compound	symmetry	method	result
ScTiCoIn	No. 99	LDA	volume of the unit cell (Z = 1) 65.25 Å³; volume per atom 16.31 Å³
CaNiPN	No. 129	r2SCAN	unit-cell volume 107.5 Å³; number of atoms in the cell 8